Computed values

Task: estimate the Stillinger-Weber (force field) result for ordered Cd<sub>0.5</sub>Zn<sub>0.5</sub>Se (P3m1, No. 156).
Answer: unit cell volume 200.6 Å³, number of atoms in the cell 8 and volume per atom 25.08 Å³

Q: What does r²SCAN+rVV10 give for ScLiSe<sub>2</sub> (Pm, No. 6)?
A: The unit cell volume (Z = 5) is 409.2 Å³ and the volume per atom is 20.46 Å³.

Q: What does r2SCAN give for NaSrAgC4 (R3m)?
A: The unit cell volume (hexagonal axes) is 443.9 Å³ and the number of atoms in the cell is 21.

Q: What does PET-OMat-S (machine-learned potential) give for Fe3Ag5CoNi (Pm)?
A: The unit cell volume (10 atoms) is 147.8 Å³.

Task: estimate the r²SCAN+U result for Al<sub>2</sub>VO<sub>8</sub>P (P3<sub>2</sub>21, No. 154).
Answer: unit cell volume 503.6 Å³ and number of atoms in the cell 36

Task: estimate the MACE-MPA-0 (machine-learned potential) result for InTaN<sub>2</sub> (P3m1, No. 156) (remark: doubtful: it relaxed to a cell whose proportions differ from the given one's by over 8%).
Answer: unit cell volume (4 atoms) 77.94 Å³

Q: What does MS1 give for Ta<sub>4</sub>NbTi (F-43m, No. 216)?
A: The unit cell volume is 441.7 Å³ and the number of formula units Z is 4.

Task: estimate the PBE result for ordered AlP<sub>0.5</sub>As<sub>0.5</sub> (P-4m2, No. 115).
Answer: unit cell volume (8 atoms) 177.7 Å³ and volume per atom 22.22 Å³

Task: estimate the PBEsol result for PtTa (P4/mmm, No. 123).
Answer: unit cell volume 31.76 Å³ and number of atoms in the cell 2

Task: estimate the HISS result for Ag6TeS6 (R-3m).
Answer: unit cell volume (hexagonal axes) 828.8 Å³ and number of formula units Z 3

Task: estimate the PET-OMat-S (machine-learned potential) result for Zr<sub>2</sub>CdN (R3m, No. 160).
Answer: unit cell volume (hexagonal axes) 213.6 Å³ and number of formula units Z 3

Task: estimate the rVV10 result for PbZr<sub>2</sub>GeS<sub>6</sub>Se<sub>2</sub> (Cm, No. 8).
Answer: unit cell volume 584.2 Å³ and number of atoms in the cell 24